Computed values

rhombohedral B2 H8 K1 Tl1 [R-3m] by r2SCAN -> in-plane (ab) electron effective mass 1.0 m0, m_e*[001] 0.68 m0
orthorhombic Cu1 Hf6 Zn5 [Immm] by r2SCAN -> hafnium 5d density of states at the Fermi energy per eV per hafnium atom 0.89, copper 3d density of states at the Fermi energy per eV per copper atom 0.22, zinc 3d density of states at the Fermi energy per eV per zinc atom 0.012